Simulation summary

MgPtGe2 (Cmcm) was studied in DFT (r2SCAN), where its bare intraband plasma frequency ħω_p equals 4.63 eV, its minimum principal-axis bare plasma energy ħω_p,min equals 4.34 eV, its lowest plasmon energy ħω_pl equals 17.05 eV, its plasmonic quality factor −ε1/ε2 at 633 nm equals 0.01, its percentage of solar radiation absorbed by an opaque slab equals 40 % and its luminous transmittance T_lum for a 10 nm thin film equals 21 %.

Within DFT (r2SCAN), Ho3Pd4Ge4 (Immm, #71) is found to have a bare intraband plasma frequency ħω_p of 3.07 eV, a minimum principal-axis bare plasma energy ħω_p,min of 2.68 eV, a lowest plasmon energy ħω_pl of 15.55 eV, a percentage of solar radiation absorbed by an opaque slab of 51 %, a luminous transmittance T_lum for a 10 nm thin film of 28 % and a hyperbolic spectral bandwidth Δ(ħω) of 0.00 eV.

Mg2Pd2CuZn5 (P4/mbm) was studied in DFT (r2SCAN), where its bare intraband plasma frequency ħω_p equals 5.71 eV, its minimum principal-axis bare plasma energy ħω_p,min equals 5.44 eV, its lowest plasmon energy ħω_pl equals 11.56 eV, its plasmonic quality factor −ε1/ε2 at 633 nm equals 1.7, its percentage of solar radiation absorbed by an opaque slab equals 21 % and its luminous transmittance T_lum for a 10 nm thin film equals 30 %.

Within DFT (r2SCAN), Cu3Ag (C2/m) is found to have a bare intraband plasma frequency ħω_p of 7.98 eV, a minimum principal-axis bare plasma energy ħω_p,min of 7.66 eV, a plasmonic quality factor −ε1/ε2 at 633 nm of 1.7, a percentage of solar radiation absorbed by an opaque slab of 19 %, a luminous transmittance T_lum for a 10 nm thin film of 43 % and a hyperbolic spectral bandwidth Δ(ħω) of 0.00 eV.

Within DFT (r2SCAN), NbV2Al (P4/mmm, #123) is found to have a bare intraband plasma frequency ħω_p of 2.75 eV, a minimum principal-axis bare plasma energy ħω_p,min of 2.55 eV, a lowest plasmon energy ħω_pl of 18.69 eV, a percentage of solar radiation absorbed by an opaque slab of 44 %, a luminous transmittance T_lum for a 10 nm thin film of 16 % and a hyperbolic spectral bandwidth Δ(ħω) of 0.00 eV.

BaSrAg2O4 (I4/mmm, #139) was studied in DFT (r2SCAN), where its bare intraband plasma frequency ħω_p equals 4.36 eV, its minimum principal-axis bare plasma energy ħω_p,min equals 0.52 eV, its lowest plasmon energy ħω_pl equals 2.37 eV, its interband absorption edge equals 1.78 eV, its energy width of the transparent range above the plasmon equals 0.00 eV and its percentage of solar radiation absorbed by an opaque slab equals 54 %.

Within DFT (r2SCAN), In3Sn2 (Immm, #71) is found to have a bare intraband plasma frequency ħω_p of 9.70 eV, a minimum principal-axis bare plasma energy ħω_p,min of 9.41 eV, a lowest plasmon energy ħω_pl of 12.10 eV, a plasmonic quality factor −ε1/ε2 at 633 nm of 1.5, a percentage of solar radiation absorbed by an opaque slab of 13 % and a luminous transmittance T_lum for a 10 nm thin film of 11 %.

La4Ni2Au5 (P2/m, #10) was studied in DFT (r2SCAN), where its bare intraband plasma frequency ħω_p equals 3.30 eV, its minimum principal-axis bare plasma energy ħω_p,min equals 2.97 eV, its lowest plasmon energy ħω_pl equals 12.06 eV, its plasmonic quality factor −ε1/ε2 at 633 nm equals 0.14, its percentage of solar radiation absorbed by an opaque slab equals 42 % and its luminous transmittance T_lum for a 10 nm thin film equals 31 %.

Sc3Pd2Zn4 (C2/m) was studied in DFT (r2SCAN), where its bare intraband plasma frequency ħω_p equals 2.84 eV, its minimum principal-axis bare plasma energy ħω_p,min equals 2.34 eV, its lowest plasmon energy ħω_pl equals 12.52 eV, its plasmonic quality factor −ε1/ε2 at 633 nm equals 0.00, its percentage of solar radiation absorbed by an opaque slab equals 44 % and its luminous transmittance T_lum for a 10 nm thin film equals 27 %.

Within DFT (r2SCAN), CaAu2Zn5 (Immm) is found to have a bare intraband plasma frequency ħω_p of 6.14 eV, a minimum principal-axis bare plasma energy ħω_p,min of 5.48 eV, a lowest plasmon energy ħω_pl of 11.04 eV, a plasmonic quality factor −ε1/ε2 at 633 nm of 0.92, a percentage of solar radiation absorbed by an opaque slab of 24 % and a luminous transmittance T_lum for a 10 nm thin film of 22 %.

Ba2Sb3 (Immm, #71) was studied in r2SCAN+rVV10, where its bare intraband plasma frequency ħω_p equals 3.80 eV, its minimum principal-axis bare plasma energy ħω_p,min equals 0.71 eV, its lowest plasmon energy ħω_pl equals 10.89 eV, its percentage of solar radiation absorbed by an opaque slab equals 52 % and its hyperbolic spectral bandwidth Δ(ħω) equals 0.45 eV.

Within DFT (r2SCAN), SrMg3 (Fm-3m, #225) is found to have a bare intraband plasma frequency ħω_p of 4.48 eV, a lowest plasmon energy ħω_pl of 9.95 eV, a plasmonic quality factor −ε1/ε2 at 633 nm of 0.57, a percentage of solar radiation absorbed by an opaque slab of 32 %, a luminous transmittance T_lum for a 10 nm thin film of 25 % and an average interband dielectric loss factor ε″ over the 800–2500 nm band of 34.

Ca2RuGaN (P4/mmm, #123) was studied in DFT (r2SCAN), where its bare intraband plasma frequency ħω_p equals 4.63 eV, its minimum principal-axis bare plasma energy ħω_p,min equals 4.11 eV, its lowest plasmon energy ħω_pl equals 9.18 eV, its plasmonic quality factor −ε1/ε2 at 633 nm equals 0.70, its percentage of solar radiation absorbed by an opaque slab equals 33 % and its luminous transmittance T_lum for a 10 nm thin film equals 29 %.

Sc6As2PSe3 (C2/m, #12) was studied in DFT (r2SCAN), where its bare intraband plasma frequency ħω_p equals 3.77 eV, its minimum principal-axis bare plasma energy ħω_p,min equals 3.11 eV, its lowest plasmon energy ħω_pl equals 1.44 eV, its energy width of the transparent range above the plasmon equals 0.00 eV, its percentage of solar radiation absorbed by an opaque slab equals 59 % and its luminous transmittance T_lum for a 10 nm thin film equals 53 %.

ScMgB (R-3m, #166) was studied in DFT (r2SCAN), where its bare intraband plasma frequency ħω_p equals 4.78 eV, its minimum principal-axis bare plasma energy ħω_p,min equals 2.81 eV, its lowest plasmon energy ħω_pl equals 15.47 eV, its plasmonic quality factor −ε1/ε2 at 633 nm equals 0.40, its percentage of solar radiation absorbed by an opaque slab equals 34 % and its luminous transmittance T_lum for a 10 nm thin film equals 29 %.

C15 HfCo2 was studied in DFT (r2SCAN), where its bare intraband plasma frequency ħω_p equals 3.26 eV, its lowest plasmon energy ħω_pl equals 16.48 eV, its plasmonic quality factor −ε1/ε2 at 633 nm equals 0.05, its percentage of solar radiation absorbed by an opaque slab equals 38 %, its luminous transmittance T_lum for a 10 nm thin film equals 15 % and its average interband dielectric loss factor ε″ over the 800–2500 nm band equals 46.

Within DFT (r2SCAN), Ti3Mn2 (P4/mmm) is found to have a bare intraband plasma frequency ħω_p of 4.28 eV, a minimum principal-axis bare plasma energy ħω_p,min of 2.47 eV, a lowest plasmon energy ħω_pl of 9.74 eV, a percentage of solar radiation absorbed by an opaque slab of 43 %, a luminous transmittance T_lum for a 10 nm thin film of 26 % and a hyperbolic spectral bandwidth Δ(ħω) of 0.00 eV.

Within DFT (r2SCAN), Mg3Ag5 (P4/mmm, #123) is found to have a bare intraband plasma frequency ħω_p of 7.69 eV, a minimum principal-axis bare plasma energy ħω_p,min of 7.21 eV, a lowest plasmon energy ħω_pl of 7.57 eV, a plasmonic quality factor −ε1/ε2 at 633 nm of 2.9, a percentage of solar radiation absorbed by an opaque slab of 15 % and a luminous transmittance T_lum for a 10 nm thin film of 44 %.

Within DFT (r2SCAN), NiB (I41/amd) is found to have a bare intraband plasma frequency ħω_p of 4.27 eV, a minimum principal-axis bare plasma energy ħω_p,min of 3.61 eV, a percentage of solar radiation absorbed by an opaque slab of 44 %, a luminous transmittance T_lum for a 10 nm thin film of 24 % and an average interband dielectric loss factor ε″ over the 800–2500 nm band of 28.

InGa2Al2 (C2/m, #12) was studied in DFT (r2SCAN), where its bare intraband plasma frequency ħω_p equals 6.46 eV, its minimum principal-axis bare plasma energy ħω_p,min equals 5.23 eV, its lowest plasmon energy ħω_pl equals 13.33 eV, its plasmonic quality factor −ε1/ε2 at 633 nm equals 0.58, its percentage of solar radiation absorbed by an opaque slab equals 24 % and its luminous transmittance T_lum for a 10 nm thin film equals 7 %.

Within DFT (r2SCAN), Ca3Au2Ga9 (Immm) is found to have a bare intraband plasma frequency ħω_p of 3.90 eV, a minimum principal-axis bare plasma energy ħω_p,min of 3.13 eV, a lowest plasmon energy ħω_pl of 13.59 eV, a plasmonic quality factor −ε1/ε2 at 633 nm of 0.20, a percentage of solar radiation absorbed by an opaque slab of 35 % and a luminous transmittance T_lum for a 10 nm thin film of 15 %.

La4CoPt (C2/c, #15) was studied in DFT (r2SCAN), where its bare intraband plasma frequency ħω_p equals 1.99 eV, its minimum principal-axis bare plasma energy ħω_p,min equals 1.77 eV, its lowest plasmon energy ħω_pl equals 11.25 eV, its percentage of solar radiation absorbed by an opaque slab equals 45 %, its luminous transmittance T_lum for a 10 nm thin film equals 27 % and its hyperbolic spectral bandwidth Δ(ħω) equals 0.00 eV.

CaZr2Pd3 (P4/mmm) was studied in DFT (r2SCAN), where its bare intraband plasma frequency ħω_p equals 4.45 eV, its minimum principal-axis bare plasma energy ħω_p,min equals 2.96 eV, its lowest plasmon energy ħω_pl equals 10.96 eV, its plasmonic quality factor −ε1/ε2 at 633 nm equals 0.32, its percentage of solar radiation absorbed by an opaque slab equals 44 % and its luminous transmittance T_lum for a 10 nm thin film equals 43 %.

Within DFT (r2SCAN), Ti4SnC2Te (P-6m2) is found to have a bare intraband plasma frequency ħω_p of 3.62 eV, a minimum principal-axis bare plasma energy ħω_p,min of 2.05 eV, a lowest plasmon energy ħω_pl of 16.78 eV, a percentage of solar radiation absorbed by an opaque slab of 46 %, a luminous transmittance T_lum for a 10 nm thin film of 29 % and a hyperbolic spectral bandwidth Δ(ħω) of 0.00 eV.